Calculated properties

Calculations on Ga3Ru2La3 (space group C2/m, no. 12) with r²SCAN yield a states at the Fermi level of 0.53 per eV per atom.
Calculations on Y4Co3Al16 (space group P4/mmm) with r²SCAN yield an elastic constant (C11) of 193 GPa, an elastic constant (C12) of 63.1 GPa, an elastic constant (C13) of 40.4 GPa, an elastic constant (C33) of 210 GPa, an elastic constant (C44) of 67.7 GPa and an elastic constant (C66) of 90.6 GPa.